Within PBEsol, Ag2InLaO4 (P-3m1) is found to have a cell volume V (Z = 1) of 135.7 Å³ and a volume per atom of 16.96 Å³. Ca2LiO6Os (Fm-3m) was studied in PBEsol, where its cell volume V equals 440.1 Å³, its number of formula units Z equals 4 and its volume per atom equals 11.00 Å³. HfTaW2 (Fm-3m) was studied in HSE06, where its cell volume V equals 277.5 Å³, its number of formula units Z equals 4 and its volume per atom equals 17.35 Å³. Within r2SCANh, Bi2Ge3O9 (P6_3/m) is found to have a cell volume V (28 atoms) of 418.6 Å³ and a volume per atom of 14.95 Å³. CaSbSi2Sr4 (I4/mcm) was studied in r²SCAN, where its cell volume V (Z = 4) equals 1035 Å³ and its volume per atom equals 32.34 Å³. O4SnSr3 (R3m) was studied in r²SCAN, where its cell volume V (hexagonal axes) equals 414.0 Å³ and its number of atoms in the cell equals 24. NTaTi (P4/nmm) was studied in PBE, where its cell volume V (Z = 2) equals 76.49 Å³. Within r²SCAN, Cs4S5W (P2_1/m) is found to have a cell volume V (Z = 4) of 1506 Å³. Within r2SCAN+rVV10, AgI6U (P-31m) is found to have a cell volume V (8 atoms) of 319.8 Å³. pyrite-type O2Rh was studied in SevenNet-l3i5 (machine-learned potential), where its cell volume V equals 117.5 Å³ and its number of formula units Z equals 4. Al2Ni3PdTi2 (P-4m2) was studied in MACE-MPA-0 (machine-learned potential), where its cell volume V (8 atoms) equals 106.9 Å³. Ni2Ta (Cmmm) was studied in SevenNet-0 (machine-learned potential), where its cell volume V (Z = 4) equals 155.8 Å³.